Computed values

[r²SCAN] orthorhombic MgNiIr(001) in Imma, terminated by Mg over 2 Ir: vacuum work function = 4.03 eV
[r²SCAN] tetragonal CaY2Cu2 in P4/mbm: ε1 at 633 nm = -9.0, optical dielectric constant (imaginary part, 633 nm) = 9.8
[r²SCAN with spin–orbit coupling] Cd2TeSe in P-4m2 (remark: The undoped crystal's own electrons and holes change the coefficient by 10 μV/K or more up to 10¹⁸ per cm³ at 900 K, and the second set's often at heavier doping and lower temperature too. Those values hang on the gap, and on giving electrons and holes the same relaxation time. r2SCAN usually makes a gap too narrow. HSE06 gives these bands a gap of 1.11 eV): undoped electrical conductivity over relaxation time at 600 K = 0.0019 ×10¹⁸ per Ω m s, undoped electrical conductivity over relaxation time at 900 K = 0.042 ×10¹⁸ per Ω m s
[r²SCAN] triclinic Ba2CuTeO6 in P-1: maximum phonon wavenumber = 707 cm^-1, highest long-wavelength LO phonon frequency ωLO = 707 cm^-1, average phonon frequency = 301 cm^-1, θD (from mean phonon frequency) = 577 K, width of the largest phonon bandgap = 64 cm^-1, ZPVE = 56.0 meV per atom
[r²SCAN+U] monoclinic TiTaO4 in Pc: calculated direct-gap volume deformation potential aV = 3.24 eV, d(log moment)/d(log volume) = 0.14, K = 205 GPa
[r²SCAN] hexagonal YCo6Sn6 in P6/mmm: imaginary part of the interband dielectric function at 3 eV = 17, imaginary part of the interband dielectric function at 5 eV = 12
[r²SCAN] monoclinic Sc4CTe2S in P2/m: PDOS(EF) of scandium 3d orbitals per eV per atom of Sc = 0.67, PDOS(EF) of carbon 2p orbitals per eV per atom of C = 0.057, PDOS(EF) of tellurium 5s orbitals per eV per atom of Te = 0.004, PDOS(EF) of tellurium 5p orbitals per eV per atom of Te = 0.088, PDOS(EF) of sulfur 3p orbitals per eV per atom of S = 0.035
[r²SCAN] orthorhombic Sc2TaCo2 in Immm: C44 = 26.2 GPa, C55 = 54.5 GPa, C66 = 52.6 GPa
[PBE0] trigonal Cd5HgS2Te4 in P3m1, Bi_Te defect (site 4 of 4), on 1 of 12 sublattice sites: calculated max. energy gap near EF = 0.312 eV, calculated HOMO-LUMO energy gap ΔEHL = 0.000 eV
[r²SCAN] hexagonal YRh4B in P6/mmm: boron electric field gradient (Vzz) = -0.54 ×10²¹ V/m², B-site field-gradient asymmetry parameter = 0.00, magnitude of CQ(B) = 0.532 MHz, position of the highest-frequency peak in the boron NQR spectrum = 0.266 MHz
[r²SCAN] tetragonal Rh2NbAl in P4/mmm: C11 = 399 GPa, C12 = 118 GPa, C13 = 167 GPa, C33 = 354 GPa, C44 = 131 GPa, C66 = 86.6 GPa
[r²SCAN] hexagonal ScGaAl in P-6m2: DOS at the Fermi level = 0.38 per eV per atom